Computed values

At the r2SCAN with spin–orbit coupling level, conduction-band electrons in alpha-Li$_{2}$O shows a S (900 K, doping 1e+18 cm⁻³) of -652 uV/K, a S (900 K, doping 1e+19 cm⁻³) of -454 uV/K, a S (900 K, doping 1e+20 cm⁻³) of -260 uV/K and a S (900 K, doping 1e+21 cm⁻³) of -100 uV/K. According to r2SCAN with spin–orbit coupling, electrons in HgZn3Se4 (Pmn21) has a S (900 K, doping 1e+18 cm⁻³) of -355 uV/K and a S (900 K, doping 1e+19 cm⁻³) of -174 uV/K. According to HSE06 with spin–orbit coupling, p-type transport in CaIn$_{2}$F$_{8}$ (C2/m, No. 12) (remark: The holes are so heavy that they may hop rather than move in bands, which the calculation assumes) has a S (900 K, doping 1e+18 cm⁻³) of 918 uV/K, a S (900 K, doping 1e+19 cm⁻³) of 720 uV/K, a S (900 K, doping 1e+20 cm⁻³) of 522 uV/K and a S (900 K, doping 1e+21 cm⁻³) of 323 uV/K. At the HSE06 with spin–orbit coupling level, conduction-band electrons in Al$_{2}$Si$_{2}$O$_{7}$ (C2/m, No. 12) shows a S (900 K, doping 1e+18 cm⁻³) of -526 uV/K, a S (900 K, doping 1e+19 cm⁻³) of -329 uV/K and a S (900 K, doping 1e+20 cm⁻³) of -149 uV/K. At the r2SCAN with spin–orbit coupling level, conduction-band electrons in Zn$_{2}$InPN$_{4}$ (Pmn2$_{1}$, No. 31) shows a S (900 K, doping 1e+18 cm⁻³) of -471 uV/K, a S (900 K, doping 1e+19 cm⁻³) of -276 uV/K and a S (900 K, doping 1e+20 cm⁻³) of -112 uV/K. At the r2SCAN with spin–orbit coupling level, holes in PbTe (P63/mmc) (remark: The undoped crystal's own electrons and holes change the coefficient by 10 μV/K or more up to 10²⁰ per cm³ at 300 K, up to 10²¹ at 600 K and up to 10²¹ at 900 K, and the second set's often at heavier doping and lower temperature too. Those values hang on the overlap, and on giving electrons and holes the same relaxation time. r2SCAN can close a real gap. HSE06 gives these bands no gap) shows a S (900 K, doping 1e+18 cm⁻³) of 2 uV/K, a S (900 K, doping 1e+19 cm⁻³) of 7 uV/K, a S (900 K, doping 1e+20 cm⁻³) of 53 uV/K and a S (900 K, doping 1e+21 cm⁻³) of 141 uV/K. At the r2SCAN with spin–orbit coupling level, p-type transport in podlesnoite (BaCa$_{2}$(CO$_{3}$)$_{2}$F$_{2}$) shows a S (900 K, doping 1e+18 cm⁻³) of 819 uV/K, a S (900 K, doping 1e+19 cm⁻³) of 620 uV/K, a S (900 K, doping 1e+20 cm⁻³) of 422 uV/K and a S (900 K, doping 1e+21 cm⁻³) of 223 uV/K. At the r2SCAN with spin–orbit coupling level, p-type transport in Ba$_{2}$Mg$_{2}$As$_{3}$ (C2/m, No. 12) (remark: The undoped crystal's own electrons and holes change the coefficient by 10 μV/K or more up to 10¹⁸ per cm³ at 600 K and up to 10¹⁹ at 900 K, and the second set's often at heavier doping and lower temperature too. Those values hang on the gap, and on giving electrons and holes the same relaxation time. r2SCAN usually makes a gap too narrow) shows a S (900 K, doping 1e+19 cm⁻³) of 261 uV/K and a S (900 K, doping 1e+20 cm⁻³) of 224 uV/K. At the HSE06 with spin–orbit coupling level, conduction-band electrons in Rh$_{2}$O$_{3}$(II) shows a S (900 K, doping 1e+18 cm⁻³) of -807 uV/K, a S (900 K, doping 1e+19 cm⁻³) of -609 uV/K, a S (900 K, doping 1e+20 cm⁻³) of -411 uV/K and a S (900 K, doping 1e+21 cm⁻³) of -221 uV/K. At the HSE06 with spin–orbit coupling level, conduction-band electrons in AuTeI (P2$_{1}$/c, No. 14) shows a S (900 K, doping 1e+18 cm⁻³) of -619 uV/K, a S (900 K, doping 1e+19 cm⁻³) of -537 uV/K, a S (900 K, doping 1e+20 cm⁻³) of -341 uV/K and a S (900 K, doping 1e+21 cm⁻³) of -145 uV/K. According to HSE06 with spin–orbit coupling, p-type transport in BaAuScSe$_{3}$ (P2$_{1}$/m, No. 11) has a S (900 K, doping 1e+18 cm⁻³) of 396 uV/K, a S (900 K, doping 1e+19 cm⁻³) of 397 uV/K, a S (900 K, doping 1e+20 cm⁻³) of 210 uV/K and a S (900 K, doping 1e+21 cm⁻³) of 51 uV/K. At the r2SCAN with spin–orbit coupling level, holes in γ-Ca2SiO4 (Pnma) shows a S (900 K, doping 1e+18 cm⁻³) of 819 uV/K, a S (900 K, doping 1e+19 cm⁻³) of 621 uV/K, a S (900 K, doping 1e+20 cm⁻³) of 422 uV/K and a S (900 K, doping 1e+21 cm⁻³) of 226 uV/K. According to HSE06 with spin–orbit coupling, p-type transport in Ca$_{2}$BN$_{2}$Cl (Pnma, No. 62) has a S (900 K, doping 1e+18 cm⁻³) of 820 uV/K, a S (900 K, doping 1e+19 cm⁻³) of 621 uV/K, a S (900 K, doping 1e+20 cm⁻³) of 423 uV/K and a S (900 K, doping 1e+21 cm⁻³) of 225 uV/K. According to r2SCAN with spin–orbit coupling, p-type transport in C$_{6}$H$_{3}$CsN$_{2}$O$_{6}$ (P$\bar{1}$, No. 2) (remark: The holes are so heavy that they may hop rather than move in bands, which the calculation assumes) has a S (900 K, doping 1e+18 cm⁻³) of 743 uV/K, a S (900 K, doping 1e+19 cm⁻³) of 550 uV/K, a S (900 K, doping 1e+20 cm⁻³) of 351 uV/K and a S (900 K, doping 1e+21 cm⁻³) of 146 uV/K. At the r2SCAN with spin–orbit coupling level, conduction-band electrons in Li$_{3}$P$_{7}$ (P2$_{1}$2$_{1}$2$_{1}$, No. 19) shows a S (900 K, doping 1e+18 cm⁻³) of -761 uV/K, a S (900 K, doping 1e+19 cm⁻³) of -563 uV/K, a S (900 K, doping 1e+20 cm⁻³) of -365 uV/K and a S (900 K, doping 1e+21 cm⁻³) of -169 uV/K. According to r2SCAN with spin–orbit coupling, conduction-band electrons in half-Heusler NbIrSn (remark: The undoped crystal's own electrons and holes change the coefficient by 10 μV/K or more up to 10¹⁸ per cm³ at 900 K, and the second set's often at heavier doping and lower temperature too. Those values hang on the gap, and on giving electrons and holes the same relaxation time. HSE06 gives these bands a gap of 1.24 eV) has a S (900 K, doping 1e+18 cm⁻³) of -338 uV/K, a S (900 K, doping 1e+19 cm⁻³) of -387 uV/K, a S (900 K, doping 1e+20 cm⁻³) of -211 uV/K and a S (900 K, doping 1e+21 cm⁻³) of -91 uV/K. According to HSE06 hybrid DFT, conduction-band electrons in half-Heusler DyAuPb has a S (900 K, doping 1e+18 cm⁻³) of -22 uV/K, a S (900 K, doping 1e+19 cm⁻³) of -35 uV/K, a S (900 K, doping 1e+20 cm⁻³) of -125 uV/K and a S (900 K, doping 1e+21 cm⁻³) of -89 uV/K. At the r2SCAN with spin–orbit coupling level, conduction-band electrons in TlNdSe$_{2}$ (R$\bar{3}$m, No. 166) shows a S (900 K, doping 1e+18 cm⁻³) of -744 uV/K, a S (900 K, doping 1e+19 cm⁻³) of -547 uV/K, a S (900 K, doping 1e+20 cm⁻³) of -349 uV/K and a S (900 K, doping 1e+21 cm⁻³) of -158 uV/K. According to r2SCAN with spin–orbit coupling, p-type transport in ordered Cd$_{0.8}$Zn$_{0.2}$S (R3m, No. 160) has a S (900 K, doping 1e+18 cm⁻³) of 731 uV/K, a S (900 K, doping 1e+19 cm⁻³) of 533 uV/K, a S (900 K, doping 1e+20 cm⁻³) of 338 uV/K and a S (900 K, doping 1e+21 cm⁻³) of 165 uV/K. At the HSE06 with spin–orbit coupling level, conduction-band electrons in SrCaMgSbP (Cmc2$_{1}$, No. 36) shows a S (900 K, doping 1e+18 cm⁻³) of -557 uV/K, a S (900 K, doping 1e+19 cm⁻³) of -361 uV/K, a S (900 K, doping 1e+20 cm⁻³) of -184 uV/K and a S (900 K, doping 1e+21 cm⁻³) of -77 uV/K. At the r2SCAN with spin–orbit coupling level, p-type transport in Er$_{2}$O$_{2}$(CN$_{2}$) (P$\bar{3}$m1, No. 164) shows a S (900 K, doping 1e+18 cm⁻³) of 836 uV/K, a S (900 K, doping 1e+19 cm⁻³) of 637 uV/K, a S (900 K, doping 1e+20 cm⁻³) of 439 uV/K and a S (900 K, doping 1e+21 cm⁻³) of 242 uV/K. At the r2SCAN with spin–orbit coupling level, p-type transport in TaSb$_{2}$ (C2/m, No. 12) (remark: The undoped crystal's own electrons and holes change the coefficient by 10 μV/K or more up to 10²⁰ per cm³ at 300 K, up to 10²¹ at 600 K and up to 10²¹ at 900 K, and the second set's often at heavier doping and lower temperature too. Those values, of which some even have their sign reversed, hang on the overlap, and on giving electrons and holes the same relaxation time. HSE06 gives these bands no gap) shows a S (900 K, doping 1e+18 cm⁻³) of -26 uV/K, a S (900 K, doping 1e+19 cm⁻³) of -25 uV/K, a S (900 K, doping 1e+20 cm⁻³) of -18 uV/K and a S (900 K, doping 1e+21 cm⁻³) of 45 uV/K. According to r2SCAN with spin–orbit coupling, holes in Li2PtF6 (P42/mnm) (remark: The holes are so heavy that they may hop rather than move in bands, which the calculation assumes) has a S (900 K, doping 1e+18 cm⁻³) of 859 uV/K, a S (900 K, doping 1e+19 cm⁻³) of 661 uV/K, a S (900 K, doping 1e+20 cm⁻³) of 462 uV/K and a S (900 K, doping 1e+21 cm⁻³) of 260 uV/K. At the HSE06 with spin–orbit coupling level, p-type transport in PdSeO$_{3}$ (P2$_{1}$/m, No. 11) shows a S (900 K, doping 1e+18 cm⁻³) of 760 uV/K, a S (900 K, doping 1e+19 cm⁻³) of 561 uV/K, a S (900 K, doping 1e+20 cm⁻³) of 364 uV/K and a S (900 K, doping 1e+21 cm⁻³) of 176 uV/K. At the HSE06 with spin–orbit coupling level, conduction-band electrons in Ba$_{3}$(BO$_{3}$)$_{2}$ (R$\bar{3}$c, No. 167) shows a S (900 K, doping 1e+18 cm⁻³) of -649 uV/K, a S (900 K, doping 1e+19 cm⁻³) of -453 uV/K, a S (900 K, doping 1e+20 cm⁻³) of -276 uV/K and a S (900 K, doping 1e+21 cm⁻³) of -148 uV/K. At the HSE06 with spin–orbit coupling level, p-type transport in MgSnAsP (I2$_{1}$2$_{1}$2$_{1}$, No. 24) shows a S (900 K, doping 1e+18 cm⁻³) of 691 uV/K, a S (900 K, doping 1e+19 cm⁻³) of 494 uV/K, a S (900 K, doping 1e+20 cm⁻³) of 302 uV/K and a S (900 K, doping 1e+21 cm⁻³) of 138 uV/K. At the r2SCAN with spin–orbit coupling level, p-type transport in Cs$_{2}$Pt$_{3}$Se$_{4}$ (Fmmm, No. 69) shows a S (900 K, doping 1e+18 cm⁻³) of 685 uV/K, a S (900 K, doping 1e+19 cm⁻³) of 495 uV/K, a S (900 K, doping 1e+20 cm⁻³) of 302 uV/K and a S (900 K, doping 1e+21 cm⁻³) of 136 uV/K. According to r2SCAN with spin–orbit coupling, electrons in In4As3P (Pmm2) (remark: The undoped crystal's own electrons and holes change the coefficient by 10 μV/K or more up to 10¹⁸ per cm³ at 900 K, and the second set's often at heavier doping and lower temperature too. Those values hang on the gap, and on giving electrons and holes the same relaxation time. r2SCAN usually makes a gap too narrow. HSE06 gives these bands a gap of 0.59 eV) has a S (900 K, doping 1e+18 cm⁻³) of -145 uV/K and a S (900 K, doping 1e+19 cm⁻³) of -102 uV/K. According to r2SCAN with spin–orbit coupling, p-type transport in rhombohedral BaCN$_{2}$ has a S (900 K, doping 1e+18 cm⁻³) of 813 uV/K, a S (900 K, doping 1e+19 cm⁻³) of 615 uV/K, a S (900 K, doping 1e+20 cm⁻³) of 416 uV/K and a S (900 K, doping 1e+21 cm⁻³) of 218 uV/K. At the HSE06 with spin–orbit coupling level, conduction-band electrons in Ca$_{4}$Mg$_{4}$Fe$_{3}$H$_{22}$ (P$\bar{4}$3m, No. 215) shows a S (900 K, doping 1e+18 cm⁻³) of -744 uV/K, a S (900 K, doping 1e+19 cm⁻³) of -546 uV/K, a S (900 K, doping 1e+20 cm⁻³) of -350 uV/K and a S (900 K, doping 1e+21 cm⁻³) of -170 uV/K. At the r2SCAN with spin–orbit coupling level, electrons in Mg3(BO3)F3 (P63/m) shows a S (900 K, doping 1e+18 cm⁻³) of -551 uV/K, a S (900 K, doping 1e+19 cm⁻³) of -354 uV/K and a S (900 K, doping 1e+20 cm⁻³) of -170 uV/K. At the HSE06 with spin–orbit coupling level, conduction-band electrons in Sr$_{3}$Ta$_{2}$O$_{8}$ (C2/c, No. 15) shows a S (900 K, doping 1e+18 cm⁻³) of -778 uV/K, a S (900 K, doping 1e+19 cm⁻³) of -579 uV/K, a S (900 K, doping 1e+20 cm⁻³) of -381 uV/K and a S (900 K, doping 1e+21 cm⁻³) of -183 uV/K.